DFT results

Task: estimate the DFT (PBEsol) result for rhombohedral magnesium nitride [#167].
Answer: unit cell volume (hexagonal axes) 360.4 Å³, number of formula units Z 6 and volume per atom 12.01 Å³

Task: estimate the LAK result for β-tin Si [I41/amd].
Answer: unit cell volume (4 atoms) 59.77 Å³

Q: What does DFT (PBEsol) give for tetragonal RuPt [#123]?
A: The unit cell volume is 28.26 Å³ and the number of atoms in the cell is 2.

Q: What does PET-OMAD-S (machine-learned potential) give for PbFCl-type SrFI?
A: The unit cell volume is 157.5 Å³, the number of formula units Z is 2 and the volume per atom is 26.25 Å³.

Q: What does MS-PBEl give for orthorhombic Mg₃S₂Se [#71]?
A: The unit cell volume (12 atoms) is 226.3 Å³.

Task: estimate the r2SCAN+rVV10 result for orthorhombic CsBaBi [#62].
Answer: unit cell volume 591.5 Å³ and number of formula units Z 4

Q: What does PBE0 give for tetragonal iron digermanide [#136]?
A: The unit cell volume is 96.69 Å³, the number of atoms in the cell is 6 and the volume per atom is 16.11 Å³.

Q: What does r2SCAN+rVV10 give for monoclinic CsAg₂VSeS₃ [#5]?
A: The unit cell volume (32 atoms) is 869.4 Å³.